Computed values

1. LaCoNiGe2 in I-4m2: DFT-r2SCAN magnetic moment on the cobalt atom 1.40 μB, magnetic moment on the nickel atom 0.30 μB
2. Li4CoCrO6 in C2: r2SCAN+U magnetic moment on the cobalt atom 1.04 μB, magnetic moment on the chromium atom 1.64 μB
3. Ta2VRu3 in Pmma: DFT-r2SCAN magnetic moment on the vanadium atom 0.13 μB
4. Nb14WFe in P4/mmm: DFT-r2SCAN magnetic moment on the iron atom 2.38 μB
5. Ba2YbPuO6 in C2/m: DFT-r2SCAN magnetic moment on the ytterbium atom 0.92 μB
6. MnPtCu2 in P4/mmm: DFT-r2SCAN magnetic moment on the manganese atom 4.07 μB, magnetic moment on the platinum atom 0.25 μB, magnetic moment on the copper atom 0.13 μB
7. Ce in Cmcm: DFT-r2SCAN magnetic moment on the cerium atom 0.12 μB; vs expt.: Ce (phase not stated): ordered moment 0.62 μB (for Ce, 4.2 K, neutron diffraction)
8. CsRbPuBr6 in Cc: r2SCAN+U magnetic moment on the plutonium atom 4.02 μB
9. LiGaUBr6 in P-31c: r2SCAN+U magnetic moment on the uranium atom 1.94 μB
10. K2LiPuCl5 in Cmc21: r2SCAN+U magnetic moment on the plutonium atom 5.44 μB
11. Li2RuTeO6 in Pnn2: DFT-r2SCAN magnetic moment on the ruthenium atom 1.13 μB
12. Zr4TiNi in P4/mcc: DFT-r2SCAN magnetic moment on the zirconium atom 0.09 μB, magnetic moment on the titanium atom 0.17 μB, magnetic moment on the nickel atom 0.18 μB
13. ZrNi12 in I4/mmm: DFT-r2SCAN magnetic moment on the zirconium atom -0.14 μB
14. Pb3EuCl8 in R-3m: r2SCAN+rVV10 magnetic moment on the europium atom 6.82 μB
15. Hf2CoB2 in P4/mbm: DFT-r2SCAN magnetic moment on the cobalt atom 1.50 μB
16. Fe4AlGe in C2/m: DFT-r2SCAN magnetic moment on the aluminum atom -0.08 μB
17. K4NaNp3O8 in R-3m: r2SCAN+U magnetic moment on the neptunium atom 2.90 μB
18. CaCr(PO4)2 in C2/m: r2SCAN+U magnetic moment on the chromium atom 1.79 μB
19. BaIrZnIn2 in P4/mmm: DFT-r2SCAN magnetic moment on the barium atom 0.05 μB, magnetic moment on the iridium atom 0.07 μB
20. CeCr(AsO4)2 in P-3: r2SCAN+U magnetic moment on the cerium atom 0.98 μB, magnetic moment on the chromium atom 2.42 μB
21. Y6CrBi2 in P-62m: r2SCAN+rVV10 magnetic moment on the chromium atom -3.62 μB
22. Ca2MnNi3As4 in P-4m2: DFT-r2SCAN magnetic moment on the manganese atom 3.74 μB
23. LaNbNi10 in Pmmm: DFT-r2SCAN magnetic moment on the lanthanum atom -0.06 μB, magnetic moment on the niobium atom -0.13 μB
24. TiNi6In in P4/mmm: DFT-r2SCAN magnetic moment on the titanium atom -0.08 μB